NbS2I2 (C2/m, monoclinic) by r2SCAN+D3 → net spin moment 0.00 μB per atom
scandium cobalt antimonide ScCoSb (Pnma, orthorhombic) by r²SCAN → net spin moment 0.33 μB per atom
potassium phosphide (K3P) (P63/mmc, hexagonal) by LAK → net spin moment 0.00 μB per atom
manganese platinum phosphide Mn2Pt4P (I4/mmm, tetragonal) by r²SCAN → net spin moment 0.00 μB per atom
NbBC (Cmcm, orthorhombic) by r²SCAN → net spin moment 0.00 μB per atom
CsNaBi2O4 (C2) by HSEsol → net spin moment 0.00 μB per atom
AuCd (P-31m) by r²SCAN → net spin moment 0.00 μB per atom
germanium diphosphide (GeP2) (P-421m, tetragonal) by LDA → net spin moment 0.00 μB per atom
NbSeBr (R3m) by r²SCAN → net spin moment 0.00 μB per atom
Sc3NiPd2Al3 intermetallic (P-62m, hexagonal) by r²SCAN → net spin moment 0.00 μB per atom
zirconium iridium hydride ZrIr2H7 (C2, monoclinic) by r²SCAN → net spin moment 0.00 μB per atom
Ag2BaSiTe4 (I-42m, tetragonal) by r2SCAN+rVV10 → net spin moment 0.00 μB per atom
lithium tetrafluoroaluminate (LiAlF4) (I41md, tetragonal) by r²SCAN → net spin moment 0.00 μB per atom
Chevrel-phase YMo6S8 (R-3, rhombohedral) by r²SCAN → net spin moment 0.00 μB per atom
rubidium calcium arsenide RbCaAs (P4/nmm, tetragonal) by PBE → net spin moment 0.00 μB per atom
yttrium tantalum carbide Y2Ta3C5 (R-3m, rhombohedral) by PBE → net spin moment 0.00 μB per atom
KGe5As5P2 (C2/m, monoclinic) by r2SCAN+rVV10 → net spin moment 0.00 μB per atom
tantalum nickel hydride Ta2NiH2 (I4/mmm, tetragonal) by r²SCAN → net spin moment 0.00 μB per atom
sodium copper niobium sulfide NaCuNb2S4 (P3m1, trigonal) by r2SCANh → net spin moment 0.00 μB per atom
Ca2HgPb intermetallic (Fm-3m, cubic) by PBE → net spin moment 0.00 μB per atom
ordered Ba0.5Sr0.5At2 (Pm, monoclinic) by r2SCAN+rVV10 → net spin moment 0.00 μB per atom
BiBr2F (Pmmn, orthorhombic) by HSE06+D3 → net spin moment 0.00 μB per atom
CuHg2S2I (Cmc21, orthorhombic) by r²SCAN → net spin moment 0.00 μB per atom
SiH2Cl2 (Cmcm) by r2SCAN+D4 → net spin moment 0.00 μB per atom
indium lead telluride In10Pb3Te3 (I4/mmm, tetragonal) by r2SCAN+rVV10 → net spin moment 0.00 μB per atom
lithium manganese oxide LiMn3O6 (P21/m, monoclinic) by r2SCAN+U → net spin moment 0.40 μB per atom
NiPtO2 (R-3m) by r²SCAN → net spin moment 0.26 μB per atom
BaSb2S4 (Imm2, orthorhombic) by r2SCAN+rVV10 → net spin moment 0.00 μB per atom
HfGeS (P4/nmm, tetragonal) by r²SCAN → net spin moment 0.00 μB per atom
Ba3I5Cl (Amm2, orthorhombic) by r2SCAN+rVV10 → net spin moment 0.00 μB per atom
CaNBr (C2/m, monoclinic) by r2SCAN+rVV10 → net spin moment 0.00 μB per atom
Ba2LaSbO6 (C2/m, monoclinic) by PBE → net spin moment 0.00 μB per atom